DFT results

Sc3Pd4Ge4 (Immm) (spin-orbit: if heavy) was studied in DFT (r2SCAN), where its phonon-limited resistivity at room temperature along the most conductive direction (r2SCAN, with any spin-orbit correction) equals 46.79 μΩ cm, its resistivity anisotropy ρ_max/ρ_min (r2SCAN, with any spin-orbit correction) equals 2.33, its Ziman resistivity ρ_e-ph at T = 77 K equals 11.31 μΩ cm, its r2SCAN phonon-limited temperature coefficient of resistivity α at room temperature with any correction for spin-orbit coupling equals 0.357 % per K, its electron Drude lifetime τ_D at room temperature from r2SCAN, with spin–orbit correction if any equals 8.4 fs and its unscreened plasma frequency (r2SCAN, spin-orbit corrected where applicable) equals 2.96 eV.

Within DFT (r2SCAN), Zr3Zn3N (Fd-3m) is found to have a phonon-limited resistivity at room temperature along the most conductive direction (r2SCAN, with any spin-orbit correction) of 127.89 μΩ cm.

Nb2GeSi2As (P4mm) (spin-orbit: if heavy) was studied in DFT (r2SCAN), where its phonon-limited resistivity at room temperature along the most conductive direction (r2SCAN, with any spin-orbit correction) equals 18.07 μΩ cm, its resistivity anisotropy ρ_max/ρ_min (r2SCAN, with any spin-orbit correction) equals 3.52, its ρ_ph(77 K) from Ziman's formula (r2SCAN, with any SOC correction) equals 2.50 μΩ cm, its r2SCAN phonon-limited temperature coefficient of resistivity α at room temperature with any correction for spin-orbit coupling equals 0.394 % per K, its electron Drude lifetime τ_D at room temperature from r2SCAN, with spin–orbit correction if any equals 19.4 fs and its unscreened plasma frequency (r2SCAN, spin-orbit corrected where applicable) equals 3.26 eV.